tetragonal MnSn2 (manganese distannide) (space group No. 140) | r2SCAN | d ln M/d ln V: 0.78 | incompressibility K: 56.0 GPa
tetragonal Ag1 C1 Ni1 Sc2 (space group No. 123) | r2SCAN | d ln M/d ln V: 8.92 | incompressibility K: 125 GPa
Sc2CoCu (space group P4/mmm) | r2SCAN | d ln M/d ln V: 1.54 | incompressibility K: 94.5 GPa
orthorhombic B1 C1 Fe2 Sc1 (space group No. 63) | r2SCAN | d ln M/d ln V: 1.83 | incompressibility K: 183 GPa